DFT results

r2SCAN run on MoCu4 (space group I4/mmm) finished: Mo-4d N(E_F) per eV per Mo atom = 0.85, Cu-3d N(E_F) per eV per Cu atom = 0.11